Calculated properties

Formula, Space group, Functional, Result
BrCu2N2V, P-6m2, SevenNet-l3i5 (machine-learned potential), cell volume (6 atoms) 72.81 Å³; volume per atom 12.13 Å³
LaMn2Si2, I4/mmm, PET-OMat-S (machine-learned potential), conventional cell volume 170.6 Å³; number of formula units Z 2; volume per atom 17.06 Å³
Nb4O5, Cmmm, r2SCAN+rVV10, volume of the conventional unit cell (Z = 2) 220.1 Å³
Zn2SeTe, P3m1, DFT-LDA, cell volume 96.29 Å³; number of formula units Z 1; volume per atom 24.07 Å³
As2CdK3Rb, R3m, r2SCAN meta-GGA, cell volume V (hexagonal axes) 831.7 Å³; number of atoms in the cell 21
ordered Sr2Ta0.5Nb1.5O7, Amm2, SevenNet-l3i5 (machine-learned potential), cell volume V (44 atoms) 640.2 Å³; volume per atom 14.55 Å³
Cd3Hg2S5, R3m, MS0, conventional cell volume (hexagonal axes) 773.9 Å³; number of formula units Z 3
SbSe2Sr4, Cmcm, r2SCAN+rVV10, cell volume (28 atoms) 970.5 Å³
Ga5Sb3Se3, Pmm2, PET-OMat-S (machine-learned potential), cell volume 324.0 Å³; number of atoms in the cell 11
ordered ScSe0.5S0.5, R3m, optB88-vdW, cell volume V (hexagonal axes) 228.9 Å³; number of atoms in the cell 12; volume per atom 19.07 Å³
OsO2, I4/m, r2SCAN meta-GGA, cell volume 273.6 Å³; number of formula units Z 8; volume per atom 11.40 Å³
O6PbRaTe, P312, r2SCAN meta-GGA, unit cell volume 155.8 Å³; number of formula units Z 1
AgNaNb2O6, R3, AM05, unit cell volume (hexagonal axes) 361.3 Å³; number of atoms in the cell 30
2H-indium monoarsenide, -, HSE06 hybrid DFT, cell volume 113.7 Å³; number of atoms in the cell 4; volume per atom 28.41 Å³
ordered In0.25Al0.75As, P-4m2, GGA-PBE, unit cell volume 199.3 Å³; number of atoms in the cell 8
Ag4Al3ClO12Si3 sodalite, -, r2SCAN meta-GGA, unit cell volume 701.5 Å³; number of formula units Z 2